First-principles data

- orthorhombic BaLi₂P₄ in Fddd: r2SCAN shear modulus of elasticity 21.1 GPa, E-modulus 54.7 GPa, Poisson ratio 0.30, crystal density 3.18 g/cm³, modulus of hydrostatic compression 43.4 GPa, elastic anisotropy (universal index) 1.5
- orthorhombic Rh₂Ca₃As₂ in Pbcm: r2SCAN resistivity–mean free path product along the worst axis 215 ×10⁻¹⁶ Ω m²
- ScMgGaSn in Pmmm: r2SCAN bare intraband plasma frequency ħω_p 5.78 eV, minimum Drude plasma frequency over polarization directions 5.66 eV, lowest plasmon frequency 14.02 eV, plasmonic quality factor −ε1/ε2 at 633 nm 0.35, solar absorptance of an opaque sample 35 %, visible light transmittance of a 10 nm film 19 %
- trigonal (CH₃NH₃)₂AgInBr₆ in P3̄: r2SCAN+rVV10 CBM effective mass 0.97 m_e
- ErSi deposited on Si(001), with N segregation: r2SCAN with HSE06 band edges (remark: this method failed its lab check; 4f levels left out) Schottky barrier height for electrons 0.39 eV, Schottky barrier height for holes 0.73 eV
- trigonal Cd₅O₆H₂ in P3̄m1: r2SCAN+rVV10 formation energy per atom -1.2 eV atom⁻¹
- tetragonal Eu₂BrClF₂ in P4mm, at T = 600 K: r2SCAN size of cubic forces relative to harmonic forces in per cent for classical thermal motion 28, percent of heat-carrying phonon scattering due to four-phonon processes 17, coherence contribution to lattice thermal conductivity in percent 15
- monoclinic ordered Zn₀.₇₅Hg₀.₂₅Se in Cm: HSE06 a 15.25 Å, unit cell dimension b 4.102 Å, c 7.122 Å, crystal density 5.998 g/cm³, mean nearest-neighbour (NN) spacing 2.494 Å, β (conventional cell) 117.6 degrees
- orthorhombic Mo₃Sr₄O₁₀ in Immm: r2SCAN+U elastic constant C44 66.5 GPa, elastic constant C55 65.4 GPa, elastic constant C66 64.1 GPa
- C12H20Cl2PdS2 in P-1: r2SCAN+rVV10 conduction-band effective mass 6° off the ac-plane normal 1.1 m_e, effective electron mass at 3° to the a direction 5.1 m_e
- rhombohedral AuTa₂C in R3̄m: r2SCAN reflection dip wavelength λ_dip 430 nm, reflectance R(λ_dip) 42 %
- CuY₂Te, film with its surfaces parallel to the (010) planes, ≈11-Å-thick layer with the outermost Te substituted by S, indices in the ordered crystal's lattice basis: PBEsol N(E) within ~0.2 eV of EF 0.755 states/eV per atom
- Tb2S3 in Pnma, Tb vacancy, site 4c at 0.19 0.25 0.5, in the growth that favours it most: r2SCAN with HSE06 band edges (remark: further charges may be stable) formation energy in the +1 charge state with the Fermi level at the valence band maximum 1.38 eV, formation energy in the -1 charge state with the Fermi level at the valence band maximum 3.17 eV, formation energy in the -3 charge state with the Fermi level at the valence band maximum 4.77 eV
- cubic InAg₂Ca in Fm3̄m: r2SCAN electronic DOS at the Fermi energy 0.41 per eV per atom
- monoclinic ordered In₀.₆Al₀.₄P₀.₂Sb₀.₈ in C2, biaxially strained by +3% in the (001) plane, cell otherwise fixed: HSE06 mean nearest-neighbour (NN) spacing 2.640 Å, smallest first-neighbour distance of antimony 2.719 Å, largest Sb–ligand distance in the first coordination shell 2.896 Å
- a-La₀.₇Ta₀.₃O₁.₈ on top of 4H-SiC: r2SCAN with hybrid band edges (remark: a learned potential made the glass; this method failed a lab check: barrier for electrons) band offset CBM(La₀.₇Ta₀.₃O₁.₈) − CBM(4H-SiC) 0.429 eV
- monoclinic AlGa₂Ca₂ in C2/m: r2SCAN ε″ (interband, 3 eV) 13, ε″ (interband, 5 eV) 4.9
- triclinic LTON in P1: r2SCAN hole mass 18° off the a-axis 0.44 m_e, hole effective mass mh* at 18° from the b* axis 0.55 m_e
- tetragonal ZnCo₂W in P4/mmm: r2SCAN formation energy per atom 0.1 eV atom⁻¹
- amorphous (Al₂O₃)₀.₈₁₈(TiO₂)₀.₁₈₂: r2SCAN (remark: a learned potential made the glass) low-frequency dielectric constant 10.170
- tetragonal Cr₂AgYO₈ in I4̄: r2SCAN electron DOS mass mde 2.7 m_e, effective density of states in the conduction band at 300 K 1.1e+20 cm⁻³, energy separation to the next conduction band 0.32 eV, valence-band hole effective mass 6.9 m_e, hole DOS effective mass 16 m_e, 300 K effective density of valence-band states NV 1.5e+21 cm⁻³
- Mg14GaSn in P4/mmm: r2SCAN electronic DOS at the Fermi energy 0.34 per eV per atom
- cyanochroite (K₂Cu(SO₄)₂·6H₂O): r2SCAN local magnetic moment on Cu 0.75 Bohr magnetons
- tetragonal Ga₂ZnMgSr in I4̄m2: r2SCAN electrical resistivity at 300 K 14 uOhm cm
- CaPd4P2 in P42/mnm: r2SCAN electric field gradient Vzz at Ca -1.91 ×10²¹ V/m², asymmetry parameter of the electric field gradient at Ca 0.62, magnitude of the Ca quadrupole coupling constant 1.88 MHz, highest nuclear quadrupole resonance frequency of calcium 0.387 MHz, electric field gradient Vzz at P -1.49 ×10²¹ V/m², asymmetry parameter of the electric field gradient at P 0.62
- SrPt2Be2 in Fddd: r2SCAN electronic DOS at the Fermi energy 0.093 per eV per atom
- orthorhombic ordered Mg₀.₅Cd₀.₅Te in Amm2: r2SCAN+rVV10 elastic constant C11 55.2 GPa, elastic constant C12 12.9 GPa, elastic constant C13 21.9 GPa, elastic constant C22 34.6 GPa, elastic constant C23 16.4 GPa, elastic constant C33 27.2 GPa
- LaMg3Al2 in Immm: r2SCAN resistivity–mean free path product along the worst axis 45.7 ×10⁻¹⁶ Ω m²
- MnAl in Pm-3m, +2.4% biaxial strain in the (001) plane: SevenNet-l3i5 (machine-learned potential) volume 13 Å³ per atom
- rhombohedral tungsten(IV) selenide in R3m: strained cells' levels (r2SCAN, without spin-orbit coupling) valence-band deformation potential 4.2 eV
- orthorhombic Nb₄PTe₄ in Pbam: r2SCAN+rVV10 average net Bader charge per Nb atom 1.04 e, average net Bader charge per P atom -1.40 e, average net Bader charge per Te atom -0.69 e
- rhombohedral W₂CrTaC₃ in R3m, 12 GPa: revTPSS calculated energy gap 0.0 eV